Calculated properties

Crystal & Space group & Theory & Result \\
\hline
Nb$_{2}$Fe & P-3m1 & MACE-MPA-0 (machine-learned potential) & stiffness matrix element C44 55.74 GPa; Poisson's ratio (Hill) 0.379; v$_{L}$ (polycrystal) 5.605 km s⁻¹; v$_{t}$ (polycrystal) 2.477 km s⁻¹; Debye temperature from elastic wave velocities 331.6 K \\
La$_{2}$AuGe & Fm-3m & GGA-PBEsol & stiffness matrix element C44 14.54 GPa; orientationally averaged unscreened plasma frequency 3.592 eV; mean ρ$_{0}$ × λ over crystal directions 13.15 10⁻¹⁶ Ω m²; Poisson's ratio (Hill) 0.409; v$_{L}$ (polycrystal) 3.140 km s⁻¹; v$_{t}$ (polycrystal) 1.230 km s⁻¹ \\